Computed values

1. Nb6IrPt [Pm-3]: PET-OMAD-S (machine-learned potential) shear modulus (VRH average) 81.61 GPa, VRH-averaged elastic modulus E 215.8 GPa, max. Γ phonon freq. (computed cell) 271.1 cm-1, mixing energy relative to Nb3Pt and Nb3Ir in the Pm-3n structure 0.707 meV atom⁻¹, isotropic Poisson ratio (VRH) 0.322, polycrystalline P-wave velocity 5.164 km/s
2. Au6In5Bi [R32], uniaxially strained by +4.5% along [1-100], zero transverse strain: DFT-r2SCAN DOS within ~0.4 eV of EF 0.371 states/eV per atom, E(ε) − E(0) 13.77 meV atom⁻¹, uniaxial tensile stress (negative in compression) 4.167 GPa
3. LaC [C2/m]: DFT-r2SCAN σ_abs/V for a small spherical nanoparticle in water at λ = 400–700 nm 25 μm²/μm³, σ_abs/V for a small spherical nanoparticle in water at λ = 700–1350 nm 7.8 μm²/μm³
4. NbPd4Zn5 [P4/mmm]: DFT-r2SCAN absorptive part of the interband relative permittivity at 0.5 eV 69, absorptive part of the interband relative permittivity at 0.75 eV 65, absorptive part of the interband relative permittivity at 1 eV 41, absorptive part of the interband relative permittivity at 1.25 eV 27, absorptive part of the interband relative permittivity at 1.5 eV 22, absorptive part of the interband relative permittivity at 2 eV 15
5. BaP10 [Cmc21], Ba monovacancy, at the chemical potential limit most favorable to the defect: r²SCAN with HSE06 band edges (remark: further charges may be stable) formation energy ΔEf with the Fermi level at the center of the bandgap 1.73 eV
6. TiHg2Cd [P4/mmm]: DFT-r2SCAN bulk elastic modulus 78 GPa
7. Na2CoU2(C2O4)6·4H2O [P-1]: r²SCAN+U Vzz at the Na nucleus 1.07 ×10²¹ V/m², Na-site field-gradient asymmetry parameter 0.71, Na quadrupolar coupling constant CQ (absolute value) 2.68 MHz, highest ν_NQR(Na) 1.45 MHz, Vzz at the Co nucleus -10.6 ×10²¹ V/m², Co-site field-gradient asymmetry parameter 0.95
8. La5In3(1 0 1) surface [I4/mcm], 8.3 Å thin film: HISS calculated band gap 0.00 eV
9. La6AsP2Te3 [C2/m]: r²SCAN+rVV10 reflectance at 450 nm 28 %, reflectance at 550 nm 27 %, reflectance at 633 nm 20 %, reflectance at 650 nm 19 %
10. interface of Ga0.75Al0.25Sb with Ga0.8125In0.1875Sb (substrate: GaSb(110)): HSE06+SOC barrier height for electrons going from Ga0.75Al0.25Sb to Ga0.8125In0.1875Sb -0.246 eV, barrier height for holes going from Ga0.75Al0.25Sb to Ga0.8125In0.1875Sb -0.188 eV, calculated Eg(Al0.25Ga0.75Sb) 0.886 eV, calculated Eg(In0.1875Ga0.8125Sb) 0.452 eV
11. Pb2MgWO6 [Fm-3m]: DFT-r2SCAN stiffness coefficient c11 237 GPa, stiffness coefficient c12 102 GPa, stiffness coefficient c44 74.9 GPa
12. TaPt2 [Cmcm]: DFT-r2SCAN average interband contribution to Im(ε) in the 800–2500 nm range 7.0